Computed values

formula; symmetry; system; method; remark; mixing energy per atom (ΔE_mix) [meV atom⁻¹]; symmetric Margules parameter W [eV per shared site]; spin magnetisation per atom [Bohr magnetons per atom]; crystallographic density D_x [g/cm3]; volume in excess of the Vegard's law prediction [%]
Ni₀.₆₆₇Cu₀.₃₃₃Nb₂O₆; No. 60; random substitutional alloy; r2SCAN+U; The cell didn't keep the structure that is given, since the atoms of one kind of site moved 0.08 Å together, so its values are those of a distorted form; 1.7; 0.067; 0.19; 5.62; -0.1